DFT results

| formula | symmetry | case | functional | frequency ω at which the normalized cumulative κ_L reaches 50% [cm^-1] | frequency ω at which the normalized cumulative κ_L reaches 90% [cm^-1] |
|---|---|---|---|---|---|
| TiMnCa2O6 | #14 | at 600 K | r2SCAN+U | 96 | 343 |
| Ba2GdInSe5 | Cmc21 | at 600 K | r2SCAN+rVV10 | 35 | 89 |
| Ba3MgUS6 | R-3c | at 600 K | r2SCAN+rVV10 | 35 | 94 |
| alpha-HoSF | - | at 300 K | DFT (r2SCAN) | 66 | 222 |
| Sr3MgGe2 | Ibam | at 300 K | DFT (r2SCAN) | 36 | 115 |
| AgZnAlF6 | P-31c | at 300 K | DFT (r2SCAN) | 49 | 214 |
| ordered CdSe0.8S0.2 | #156 | at 300 K | r2SCAN+rVV10 | 30 | 73 |
| IrInO4 | #13 | at 300 K | DFT (r2SCAN) | 66 | 151 |